{"formula": "PtVS2Se2", "sg": "P3m1, #156", "xc": "rVV10", "volume of the conventional unit cell [Å³]": 122.6, "number of formula units Z": 1, "volume per atom [Å³]": 20.44}
{"formula": "InSc4YN6", "sg": "P3m1, #156", "xc": "hybrid DFT (HSE06)", "volume of the conventional unit cell [Å³]": 144.3, "number of formula units Z": 1}